{"formula": "Ge₂S₅", "sg": "P-1", "case": "evaluated at temperature T = 300 K", "xc": "r2SCAN+rVV10", "grain-interior phonon thermal conductivity parallel to a at 100 nm grain size [W m⁻¹ K⁻¹]": 1.0, "b-axis lattice thermal conductivity of a single 100 nm grain [W m⁻¹ K⁻¹]": 0.57, "intragranular κ_lat along the c axis (grain size 100 nm) [W m⁻¹ K⁻¹]": 0.63}
{"formula": "C₁₈H₂₂Br₄Hg₂S₂", "sg": "P-1", "xc": "r2SCAN+rVV10", "elastic shear modulus [GPa]": 4.2, "modulus of elasticity in tension [GPa]": 11.5, "Poisson's coefficient ν": 0.36, "mass density [g/cm^3]": 2.93, "bulk modulus (K) [GPa]": 12.8, "universal elastic anisotropy index": 4.5}
{"formula": "Ba2MgAu3Ge4", "sg": "P-4m2", "xc": "r2SCAN", "Ba-site V_zz [×10²¹ V/m²]": 5.38, "EFG asymmetry parameter η at the Ba site": 0.19, "modulus of the barium nuclear quadrupole coupling e²Qq/h [MHz]": 30.7, "highest NQR transition frequency for Ba [MHz]": 15.4, "Mg-site V_zz [×10²¹ V/m²]": -0.71, "EFG asymmetry parameter η at the Mg site": 0.00}
{"formula": "Ca₃V₂O₃S₄", "sg": "P6₃", "case": "evaluated at temperature T = 600 K", "xc": "r2SCAN", "phonon frequency below which 50% of the heat is carried [1/cm]": 45, "phonon frequency below which 90% of the heat is carried [1/cm]": 194}
{"formula": "Sr₂DyNbO₆", "sg": "P2₁/c", "case": "strontium-site lanthanum (LaSr), in the growth environment that most promotes this defect", "xc": "r2SCAN with HSE06 band edges", "remark": "further charges may be stable", "defect formation energy at the valence band maximum (q = +1) [eV]": -4.07, "defect formation energy at the valence band maximum (q = 0) [eV]": 0.26}
{"formula": "Ba₂₄AgN₈F₂₃", "sg": "Cm", "xc": "r2SCANh", "ΔH_f [eV atom⁻¹]": -2.77}
{"formula": "Ca₄LaZn₅", "sg": "P4/mmm", "xc": "r2SCAN", "La-site V_zz [×10²¹ V/m²]": -3.68, "EFG asymmetry parameter η at the La site": 0.00, "modulus of the lanthanum nuclear quadrupole coupling e²Qq/h [MHz]": 18.3, "highest NQR transition frequency for La [MHz]": 3.93}
{"formula": "RbNaTeI₆", "sg": "P312", "xc": "r2SCAN", "remark": "doubtful: two programs disagree under PBEsol", "lattice parameter c [Å]": 7.893}